{"formula": "AlCd2KTe4", "sg": "I-42m", "xc": "r2SCAN+rVV10", "unit cell volume (16 atoms) [Å³]": 547.5}
{"formula": "Lu2Si2O7", "sg": "P43212", "xc": "DFT (r2SCAN)", "cell volume (44 atoms) [Å³]": 513.5}
{"formula": "NbPdZr2", "sg": "P4/mmm", "xc": "PET-OMAD-S (machine-learned potential)", "unit cell volume [Å³]": 75.01, "number of atoms in the cell": 4}
{"formula": "O16PbSi4Th3", "sg": "Cm", "xc": "r2SCAN+rVV10", "unit cell volume [Å³]": 625.0, "number of atoms in the cell": 48, "volume per atom [Å³]": 13.02}
{"formula": "Ba2LiOs6Si6Y2", "sg": "I4/mmm", "xc": "DFT (r2SCAN)", "unit-cell volume [Å³]": 716.0, "number of formula units Z": 2}
{"formula": "Hf6NiGa2", "sg": "P-62m", "xc": "DFT (r2SCAN)", "cell volume (9 atoms) [Å³]": 172.5, "volume per atom [Å³]": 19.17}
{"formula": "ordered Sn0.5Ge0.5O2", "sg": "Pmn21", "xc": "DFT-PBE", "volume of the conventional unit cell [Å³]": 133.9, "number of atoms in the cell": 12, "volume per atom [Å³]": 11.15}
{"formula": "AsGa2InP2", "sg": "I-4m2", "xc": "optB88-vdW", "volume of the unit cell (Z = 2) [Å³]": 282.4}
{"formula": "La4Mg3Pd", "sg": "P4/mmm", "xc": "DFT (r2SCAN)", "cell volume (8 atoms) [Å³]": 236.7}
{"formula": "Zr2In", "sg": "P63/mmc", "xc": "optB88-vdW", "cell volume [Å³]": 134.6, "number of atoms in the cell": 6, "volume per atom [Å³]": 22.43}
{"formula": "S2TlY", "sg": "R3m", "xc": "SevenNet-0 (machine-learned potential)", "unit cell volume (hexagonal axes, Z = 3) [Å³]": 322.8}
{"formula": "Li2NiO4Ti", "sg": "Imma", "xc": "DFT-PBE", "volume of the conventional unit cell [Å³]": 286.7, "number of formula units Z": 4}
{"formula": "LaSnZr2", "sg": "Cmcm", "xc": "DFT-PBEsol", "volume of the conventional unit cell [Å³]": 426.1, "number of formula units Z": 4}
{"formula": "CN3Ta2W2", "sg": "Pm", "xc": "MACE-MPA-0 (machine-learned potential)", "unit cell volume [Å³]": 84.40, "number of atoms in the cell": 8}
{"formula": "diamond cubic Si", "sg": "Fd-3m", "xc": "PW91", "conventional cell volume (8 atoms) [Å³]": 163.5}
{"formula": "ordered Ga0.5Al0.5As", "sg": "Cm", "xc": "MACE-MPA-0+D3(BJ) (machine-learned potential)", "unit cell volume (24 atoms) [Å³]": 550.3}
{"formula": "CsLaO4Si", "sg": "P21/m", "xc": "DFT (r2SCAN)", "conventional cell volume (14 atoms) [Å³]": 261.7}
{"formula": "InAlP2", "sg": "R3m", "xc": "GFN1-xTB (tight binding)", "volume of the unit cell (hexagonal axes) [Å³]": 573.3, "number of formula units Z": 6}
{"formula": "CoTe8Ti4", "sg": "C2/m", "xc": "r2SCAN+rVV10", "unit cell volume (Z = 2) [Å³]": 644.3}
{"formula": "ordered In0.75Ga0.25As", "sg": "P3m1", "xc": "DFT-PBEsol", "cell volume [Å³]": 214.5, "number of atoms in the cell": 8}
{"formula": "BiO6Ru2", "sg": "P-31m", "xc": "DFT-PBEsol", "volume of the conventional unit cell [Å³]": 112.2, "number of atoms in the cell": 9, "volume per atom [Å³]": 12.46}
{"formula": "C12H16CdN2O8", "sg": "C2/m", "xc": "rVV10", "volume of the unit cell (78 atoms) [Å³]": 747.3}
{"formula": "CuIrMo2", "sg": "Pmm2", "xc": "DFT (LDA)", "unit cell volume [Å³]": 54.96, "number of formula units Z": 1}
{"formula": "orthorhombic I", "xc": "r2SCAN+D3", "unit cell volume [Å³]": 333.2, "number of atoms in the cell": 8, "volume per atom [Å³]": 41.65}
{"formula": "AuO6ScTi2", "sg": "I-42m", "xc": "DFT (r2SCAN)", "cell volume [Å³]": 218.4, "number of atoms in the cell": 20, "volume per atom [Å³]": 10.92}
{"formula": "MoSc2W", "sg": "P4mm", "xc": "WC", "conventional cell volume [Å³]": 76.35, "number of formula units Z": 1}
{"formula": "AgInMgTi", "sg": "P4mm", "xc": "DFT (r2SCAN)", "unit cell volume (Z = 1) [Å³]": 75.75, "volume per atom [Å³]": 18.94}
{"formula": "BaBi5", "sg": "Immm", "xc": "SevenNet-0 (machine-learned potential)", "remark": "doubtful: it relaxed to a cell whose proportions differ from the given one's by over 8%", "unit cell volume [Å³]": 440.9, "number of formula units Z": 2}
{"formula": "NiPd6Sr2", "sg": "R-3m", "xc": "DFT (r2SCAN)", "cell volume V (hexagonal axes) [Å³]": 506.0, "number of formula units Z": 3}
{"formula": "GeSi7Sn12", "sg": "Pm", "xc": "DFT (r2SCAN)", "unit cell volume [Å³]": 576.8, "number of formula units Z": 1}
{"formula": "Br2CdCl3Tl3", "sg": "C2/m", "xc": "r2SCAN+rVV10", "cell volume V [Å³]": 1049, "number of formula units Z": 4, "volume per atom [Å³]": 29.15}
{"formula": "Bi6VO12", "sg": "R-3", "xc": "r2SCAN+rVV10", "cell volume (hexagonal axes, Z = 3) [Å³]": 823.1}